Cu$_2$La$_2$SrBaS$_6$ [Amm2, no. 38] / PET-OMat-S+D3(BJ) (machine-learned potential) / cell volume V: 564.4 Å³ / number of atoms in the cell: 24
Sr3Rh2Sb2 [Pbcm] / r2SCAN / unit-cell volume: 746.8 Å³ / number of formula units Z: 4